Computed values

Within r2SCAN+rVV10, RbB<sub>5</sub>O<sub>6</sub>(OH)<sub>4</sub>·2H<sub>2</sub>O in Aea2 is found to have a formation energy of -1.91 eV per atom.
BaTl2Sb in P4mm was studied in r2SCAN+rVV10, where its formation energy equals -0.62 eV per atom.
NaS<sub>5</sub>Y<sub>4</sub> in Immm (non-spin-polarized) was studied in r²SCAN, where its formation energy equals -2.22 eV per atom.
In<sub>24</sub>ORa<sub>27</sub>RbSe<sub>19</sub> in Cm was studied in r²SCAN, where its formation energy equals -1.44 eV per atom.
Within r²SCAN, AuCrSe<sub>4</sub> in P2/m is found to have a formation energy of -0.41 eV per atom.
Within r²SCAN, MgTiZn<sub>2</sub> in P4/mmm is found to have a formation energy of -0.17 eV per atom.
Within BLYP, CN<sub>2</sub>NbW<sub>2</sub> in Amm2 (remark: doubtful: it includes the strain energy of another functional's geometry) is found to have a formation energy of -0.48 eV per atom.
Within rMS-RPBEl, MoSi<sub>3</sub>Ti<sub>4</sub> in Cmmm (remark: doubtful: it includes the strain energy of another functional's geometry) is found to have a formation energy of -0.52 eV per atom.
Within HSE06+D3, CuGa<sub>3</sub>K<sub>2</sub>Se<sub>6</sub> in C2/c is found to have a formation energy of -0.95 eV per atom.
Within r²SCAN, CaF<sub>6</sub>Te in C2/m is found to have a formation energy of -2.88 eV per atom.
Within r2SCAN+rVV10, Br<sub>2</sub>Sn<sub>2</sub>Te in R-3m is found to have a formation energy of -0.56 eV per atom.
Within HSE06, Ge<sub>2</sub>PbSi<sub>2</sub>Sn in P-1 is found to have a formation energy of 0.17 eV per atom.
Within LDA, NaCaPd2Si in C2 is found to have a formation energy of -0.61 eV per atom.
Within r²SCAN, ThSF2 in Pmmn is found to have a formation energy of -3.68 eV per atom.
Within MS2, SSiZr in P4/nmm is found to have a formation energy of -1.27 eV per atom.
rhombohedral Nb3ReS8 in R3m was studied in rVV10, where its formation energy equals -1.09 eV per atom.
Bi<sub>2</sub>LiNaTe<sub>4</sub> in Imma (Imma-ordered, unlike-pair fraction 62%) was studied in SevenNet-l3i5 (machine-learned potential), where its formation energy equals -0.48 eV per atom.
Within r²SCAN, Heusler Pd<sub>2</sub>SnTi is found to have a formation energy of -0.61 eV per atom.
Al<sub>3</sub>AsS<sub>3</sub> in Cmc2<sub>1</sub> was studied in r²SCAN, where its formation energy equals -1.05 eV per atom.
Within r²SCAN, ScNi2Ga in Fm-3m is found to have a formation energy of -0.56 eV per atom.
CdCuO<sub>6</sub>Se<sub>2</sub> in P2<sub>1</sub>/c was studied in revPBE (remark: it relaxed far from the starting structure), where its formation energy equals -0.72 eV per atom.
Within r²SCAN, GeTi<sub>3</sub> in I-4 is found to have a formation energy of -0.49 eV per atom.
AgCuF<sub>3</sub> in C2/c was studied in r2SCAN+U, where its formation energy equals -1.61 eV per atom.
Within r²SCAN, Ba2Ge3Si in Fmmm is found to have a formation energy of -0.50 eV per atom.
Within r²SCAN, Au<sub>4</sub>LaPd<sub>2</sub> in I4/mmm is found to have a formation energy of -0.57 eV per atom.
Pd5ZnS in P4/mmm was studied in r²SCAN, where its formation energy equals -0.36 eV per atom.
Within HSE06, Si<sub>5</sub>Sn<sub>3</sub> in Cm is found to have a formation energy of 0.13 eV per atom.
Within PBEsol+SOC, AlSi<sub>3</sub>Y<sub>2</sub> in Imm2 (remark: doubtful: it includes the strain energy of another functional's geometry) is found to have a formation energy of -0.63 eV per atom.
CrMn<sub>3</sub>O<sub>24</sub>P<sub>6</sub> in R3 was studied in r2SCAN+U, where its formation energy equals -2.10 eV per atom.
GaBr in C2/m was studied in r2SCAN+rVV10, where its formation energy equals -0.60 eV per atom.
PS<sub>2</sub>Y<sub>3</sub> in Immm was studied in r²SCAN, where its formation energy equals -2.23 eV per atom.
MgMoO<sub>4</sub>Zn in Imma was studied in r2SCAN+U, where its formation energy equals -2.22 eV per atom.